Computed values

r2SCAN predicts that orthorhombic CoMnSi (Pnma) has a phonon entropy Sph(50 K) of 2.7 J/(mol K), a phonon entropy Sph(100 K) of 15.6 J/(mol K), a phonon entropy Sph(200 K) of 45.9 J/(mol K), a phonon entropy Sph(298 K) of 69.9 J/(mol K), a phonon entropy Sph(600 K) of 118.2 J/(mol K) and a phonon entropy Sph(1000 K) of 155.7 J/(mol K).